We ran r²SCAN on FeSi-type ruthenium monosilicide and found that its rms displacement along one axis (Si, 0 K) is 4.5 pm, its rms displacement along one axis (Si, 300 K) is 6.5 pm, its rms displacement along one axis (Ru, 0 K) is 3.0 pm and its rms displacement along one axis (Ru, 300 K) is 5.2 pm.
We ran r²SCAN on zinc hydroxide phosphate (space group P-1) and found that its rms displacement along one axis (Zn, 0 K) is 4.5 pm and its rms displacement along one axis (Zn, 300 K) is 9.6 pm.